r2SCAN run on trigonal Cs3KZn2H8 [P-3m1, no. 164] finished: shortest Zn–H distance = 1.62 Å, shortest K–H distance = 2.62 Å, shortest Cs–H distance = 2.99 Å
r2SCAN run on tetragonal FeNi6Rh [P4/mmm, no. 123] finished: shortest Ni–Ni bond length = 2.48 Å, shortest Fe–Ni distance = 2.49 Å, shortest Ni–Rh distance = 2.52 Å
r2SCAN run on tetragonal Ba3In2O5Cl2 [I4/mmm, no. 139] finished: shortest In–O distance = 2.07 Å, shortest Ba–O distance = 2.72 Å, shortest In–Cl distance = 3.08 Å
r2SCAN run on La5Sn2As [I4/mcm] finished: shortest Sn–Sn bond length = 3.09 Å, shortest La–Sn distance = 3.25 Å, shortest La–As distance = 3.42 Å
r²SCAN+rVV10 run on monoclinic Rb4N2Br3 [C2/c, no. 15] finished: shortest N–N bond length = 1.17 Å, shortest Rb–N distance = 2.92 Å, shortest Rb–Br distance = 3.31 Å
r2SCAN run on tetragonal TaVRu [P4/nmm, no. 129] finished: shortest V–V bond length = 2.57 Å, shortest V–Ru distance = 2.67 Å, shortest Ta–Ru distance = 2.69 Å
r²SCAN+rVV10 run on Cs2Hg2Te2S [C2/m] finished: shortest Hg–S distance = 2.51 Å, shortest Hg–Te distance = 2.83 Å, shortest Cs–S distance = 3.38 Å
r2SCAN run on triclinic Na4WO5 [P-1, no. 2] finished: shortest W–O distance = 1.85 Å, shortest Na–O distance = 2.25 Å
r2SCAN run on trigonal KZnInF6 [P-31c, no. 163] finished: shortest Zn–F distance = 2.04 Å, shortest In–F distance = 2.09 Å, shortest K–F distance = 2.67 Å
r2SCAN run on monoclinic CdScO(AsO4) [C2/c, no. 15] finished: shortest As–O distance = 1.69 Å, shortest Sc–O distance = 2.00 Å, shortest Cd–O distance = 2.09 Å
r2SCAN run on orthorhombic La2RhCu3 [Pmm2, no. 25] finished: shortest Cu–Cu bond length = 2.42 Å, shortest Rh–Cu distance = 2.51 Å, shortest La–Cu distance = 3.09 Å, shortest La–Rh distance = 3.11 Å
r2SCAN run on orthorhombic LuPa2O6 [Immm, no. 71] finished: shortest Pa–O distance = 2.29 Å, shortest Lu–O distance = 2.33 Å
r2SCAN run on tetragonal Zr3Ag2 [I4/mmm, no. 139] finished: shortest Zr–Ag distance = 3.02 Å
r²SCAN+U run on orthorhombic Rb2KPuO5 [Immm, no. 71] finished: shortest Pu–O distance = 1.93 Å, shortest Rb–O distance = 2.81 Å, shortest K–O distance = 3.09 Å
r²SCAN+U run on triclinic CaY2MoO6 [P1, no. 1] finished: shortest Mo–O distance = 2.01 Å, shortest Y–O distance = 2.20 Å, shortest Ca–O distance = 2.25 Å
r²SCAN+rVV10 run on KIn3I8 [C2/m] finished: shortest In–I distance = 2.72 Å, shortest K–I distance = 3.57 Å
r2SCAN run on orthorhombic zinc silicate [Pnma, no. 62] finished: shortest Si–O distance = 1.62 Å, shortest Zn–O distance = 2.04 Å
r²SCAN+U run on cobaltaustinite (CaCo(AsO4)(OH)) finished: shortest H–O distance = 0.98 Å, shortest As–O distance = 1.69 Å, shortest Co–O distance = 1.97 Å, shortest Ca–O distance = 2.30 Å
r²SCAN+rVV10 run on CdI2-type silicon disulfide finished: shortest Si–S distance = 2.31 Å
r²SCAN+rVV10 run on monoclinic Bi3Sb2Te2 [C2/m, no. 12] finished: shortest Sb–Sb bond length = 2.88 Å, shortest Bi–Sb distance = 2.99 Å, shortest Bi–Te distance = 3.06 Å
r2SCAN run on monoclinic Ti2NiPd [Pm, no. 6] finished: shortest Ti–Ni distance = 2.59 Å, shortest Ti–Pd distance = 2.61 Å
r²SCAN+rVV10 run on Ba6Sb2AsSe [P21/c] finished: shortest Ba–As distance = 3.16 Å, shortest Ba–Se distance = 3.21 Å, shortest Ba–Sb distance = 3.50 Å
r2SCAN run on tetragonal Ca2NiPt3Sn4 [P-4m2, no. 115] finished: shortest Ni–Sn distance = 2.61 Å, shortest Pt–Sn distance = 2.61 Å, shortest Ca–Sn distance = 3.42 Å
r2SCAN run on monoclinic Li2CrUS4 [P2/m, no. 10] finished: shortest Cr–S distance = 2.53 Å, shortest Li–S distance = 2.61 Å, shortest U–S distance = 2.69 Å
r2SCAN run on tetragonal Pd2CuZn5 [I4/mmm, no. 139] finished: shortest Cu–Zn distance = 2.59 Å, shortest Zn–Zn bond length = 2.59 Å, shortest Pd–Zn distance = 2.62 Å
r2SCAN run on tetragonal TbMn2Ge2 [I4/mmm, no. 139] finished: shortest Mn–Ge distance = 2.51 Å, shortest Tb–Ge distance = 3.15 Å
r2SCAN run on tetragonal La2RhIrAs2O2 [P-4m2, no. 115] finished: shortest La–O distance = 2.38 Å, shortest Ir–As distance = 2.46 Å, shortest Rh–As distance = 2.46 Å
r²SCAN+rVV10 run on orthorhombic NiSCl [Pmmn, no. 59] finished: shortest Ni–S distance = 2.21 Å, shortest Ni–Cl distance = 2.25 Å
r²SCAN+rVV10 run on elpasolite Cs2NaScBr6 finished: shortest Sc–Br distance = 2.64 Å, shortest Na–Br distance = 2.85 Å, shortest Cs–Br distance = 3.88 Å
r2SCAN run on hexagonal LaPtP [P6_3/mmc, no. 194] finished: shortest Pt–P distance = 2.44 Å, shortest La–Pt distance = 3.19 Å
r2SCAN run on Ca5Y [P4/mmm] finished: shortest Ca–Y distance = 3.73 Å, shortest Ca–Ca bond length = 3.88 Å
r2SCAN run on trigonal Ba3Ho2WO9 [P-3m1, no. 164] finished: shortest W–O distance = 1.93 Å, shortest Ho–O distance = 2.14 Å, shortest Ba–O distance = 2.89 Å